r2SCAN predicts that tetragonal Ca2FeAlPO3 (P4/nmm) has a states at the Fermi level per eV per atom of its element (Ca 3d) of 0.003, a states at the Fermi level per eV per atom of its element (Fe 3d) of 0.088, a states at the Fermi level per eV per atom of its element (Al 3p) of 0.00, a states at the Fermi level per eV per atom of its element (P 3p) of 0.007 and a states at the Fermi level per eV per atom of its element (O 2p) of 0.00.